Computed values

When holes in ThGeO4 in I41/a is calculated with HSE06 with spin–orbit coupling, the maximum S²σ/τ at room temperature is 26 ×10¹⁰ W/(m K² s), the maximum S²σ/τ at 600 K is 34 ×10¹⁰ W/(m K² s) and the maximum S²σ/τ at 900 K is 35 ×10¹⁰ W/(m K² s).
We ran r²SCAN on Al4CuPt3Y2 in P-4m2 and found that its absorption cross section per particle volume (C_abs/V) for a small sphere immersed in water, 400 to 700 nm is 30 μm²/μm³ and its absorption cross section per particle volume (C_abs/V) for a small sphere immersed in water, 700 to 1350 nm is 4.5 μm²/μm³.
We ran r2SCAN, from the Fermi surface on Al2CoRu in Fm-3m and found that its mean free-carrier plasma frequency ω_pl is 5.21 eV.
When AsP3 in R3m (-2.25% biaxial strain in the (0001) plane) is calculated with rev-vdW-DF2 (remark: doubtful: it relaxed to a cell whose proportions differ from the given one's by over 8%), the reflectivity R(λ = 589 nm) is 36.41 %, the n at 589 nm is 3.904, the extinction coefficient κ (λ = 589 nm) is 0.714, the n at 193 nm is 1.527 and the extinction coefficient κ (λ = 193 nm) is 2.500.